PBEsol gives hydrogen chloride (HCl) (space group No. 186) a computed lowest direct band-gap energy E$_{dir}$ of 5.343 eV.
HSE06 gives 2H-YCuO$_2$ a computed lowest direct band-gap energy E$_{dir}$ of 4.058 eV.
r2SCAN+rVV10 predicts that the (11$\bar{2}$0) facet of Sn$_2$Ge$_3$SeTe$_4$ (space group No. 160) (4.3 Å thick) has a computed lowest direct band-gap energy E$_{dir}$ of 1.059 eV.
PBEsol predicts that Ca4P2ClBr (space group P2/m) (on the lattice of Sr4P2ClBr) has a computed lowest direct band-gap energy E$_{dir}$ of 1.787 eV.
evGW0@r2SCAN predicts that Ga$_2$AlSb$_3$ (space group No. 119) has a computed lowest direct band-gap energy E$_{dir}$ of 1.296 eV.
HISS gives LaAuO$_2$ (space group No. 166) (at 8 gigapascals) a computed lowest direct band-gap energy E$_{dir}$ of 4.032 eV.
Experiment gives unstrained Ga0.5In0.5P (CuPt-ordered, R3m) a band gap of 1.85 eV (298 K, ordered alloy, smallest gap observed). HSE06 gives CuPt-ordered InGaP$_2$ (space group No. 160) (under biaxial strain of +1% in the (10$\bar{1}$0) plane) a computed lowest direct band-gap energy E$_{dir}$ of 1.383 eV.
HSE06 gives BeCd3SeTe3 (space group Amm2) (on the lattice of BeZn3SeTe3) a computed lowest direct band-gap energy E$_{dir}$ of 2.257 eV.